Ti13Si3 [Pmm2]
functional: r²SCAN
volume per atom: 16.0 Å³/atom

Hf4AlN2 [Cmcm]
functional: r²SCAN
surface energy γ of the lowest-energy face in its most stable termination: 1.76 J/m²
electron work function for the energetically most favorable surface orientation and termination: 3.77 eV